Simulation summary

compound	symmetry	case	theory	remark	result
chalcopyrite MgSnAs<sub>2</sub>	-	-	DFT-LDA	-	calculated direct band gap 0.495 eV
Al5C3N	P63mc	Si on Al's site, site 2b at 1/3 2/3 0.08, in the growth that favours it most	r2SCAN with HSE06 band edges	further charges may be stable	formation energy (E<sub>F</sub> = E<sub>g</sub>/2) -0.51 eV
orthorhombic C<sub>2</sub>N<sub>2</sub>Te<sub>2</sub>	P2<sub>1</sub>2<sub>1</sub>2<sub>1</sub>	at 1 GPa	RS-DDH	-	calculated VBM–CBM gap 3.60 eV
β-FeSi<sub>2</sub>(110)/cubic PbSe(111)	-	-	r2SCAN+rVV10	-	separation work 0.62 J/m^2; smallest cross-interface atomic separation 2.33 Å; interface dipole Δ 1.10 eV
ZrGeO4	I41/amd	-	r2SCAN shifted to the HSE06 gap	-	direct optical absorption onset E<sub>onset</sub> at 1 μm⁻¹ 6.51 eV; calculated absorption onset energy minus bandgap 0.20 eV; direct optical absorption onset E<sub>onset</sub> at 10 μm⁻¹ 6.89 eV; absorption coefficient at 589 nm from direct transitions 0.00 per μm; ideal solar conversion efficiency of a 0.5 micron thick PV cell without phonon-assisted absorption 0.0 %
TaRh9Sn2	P4/mmm	-	r2SCAN meta-GGA	-	mean imaginary part of the interband dielectric function from 800 to 2500 nm 51
trigonal Rb<sub>2</sub>CuVCl<sub>6</sub>	P-3m1	-	r2SCAN+U+rVV10	-	basal-plane hole effective mass 11 m_e; effective mass of holes in the c direction 23 m_e
CrB-type YGe	-	-	r2SCAN meta-GGA	-	plasma frequency along the a axis 2.0 eV; ω<sub>p</sub> (E ∥ b) 3.0 eV; ω<sub>p</sub> (E ∥ c) 5.7 eV